Calculated properties

Formula; Symmetry; Functional; Result
COVW; R3m; PBEsol; "conventional cell volume (hexagonal axes) 122.7 Å³; number of formula units Z 3; volume per atom 10.23 Å³"
K3Co2F7; C2; r2SCAN+U; conventional cell volume (24 atoms) 349.2 Å³
Ca₂CuZn; Amm2; r²SCAN; "conventional cell volume 199.8 Å³; number of formula units Z 2; volume per atom 24.98 Å³"
YSnS2; R-3m; r2SCAN+rVV10; "conventional cell volume (hexagonal axes) 328.3 Å³; number of atoms in the cell 12"
Cr₂O₈SnTe; Cmmm; r2SCAN+U; conventional cell volume (24 atoms) 260.6 Å³
Pb2ZrNbO6; P4/mmm; PET-OMAD-S (machine-learned potential); "conventional cell volume 137.0 Å³; number of formula units Z 1; volume per atom 13.70 Å³"
TlSe-type GaInTe₂; -; vdW-DF3-opt1; conventional cell volume (16 atoms) 465.5 Å³
AlCo₂Ga; P4/mmm; revTPSS; conventional cell volume (4 atoms) 45.23 Å³
AlGeO₈SiTa; I4̄m2; LDA; "conventional cell volume 237.3 Å³; number of atoms in the cell 24"
2H-Ge; -; PBE; conventional cell volume (4 atoms) 95.50 Å³
NbO₁₀P₃; P1; r²SCAN; "conventional cell volume 441.6 Å³; number of atoms in the cell 28"
Na2ZrCl6; Pnnm; r²SCAN; "conventional cell volume 472.5 Å³; number of formula units Z 2"
YPt2Sn; P63/mmc; PBEsol; "conventional cell volume (8 atoms) 157.6 Å³; volume per atom 19.70 Å³"
MgCdO2; P3m1; AM05; "conventional cell volume 57.36 Å³; number of atoms in the cell 4; volume per atom 14.34 Å³"
FeNbP; Pnma; PBEsol; conventional cell volume (Z = 4) 148.9 Å³
AlCuSn; F4̄3m; PET-OMat-S (machine-learned potential); "conventional cell volume (12 atoms) 226.9 Å³; volume per atom 18.91 Å³"
SSe₂TeZn₄; Pmm2; r²SCAN; "conventional cell volume 185.8 Å³; number of formula units Z 1; volume per atom 23.23 Å³"
Eu₃Ga₅; Cmcm; r²SCAN; "conventional cell volume 744.6 Å³; number of formula units Z 4"
C₂GaOTi₄; P6̄m2; LDA+U; "conventional cell volume 93.20 Å³; number of atoms in the cell 8; volume per atom 11.65 Å³"
Al₆LuTh; P6̄m2; r2SCAN+SOC; "conventional cell volume 159.8 Å³; number of formula units Z 1"
AlMoO3; P21/m; r2SCAN+U; "conventional cell volume 119.2 Å³; number of formula units Z 2"
ScCrC2; Pmmn; r²SCAN; conventional cell volume (Z = 4) 165.0 Å³
Se₄Zr₃; P1̄; PET-MAD-S 1.6 (machine-learned potential); conventional cell volume (7 atoms) 161.1 Å³
Cl₇CuMn₂Rb; I4̄m2; r2SCAN+U; conventional cell volume (22 atoms) 519.2 Å³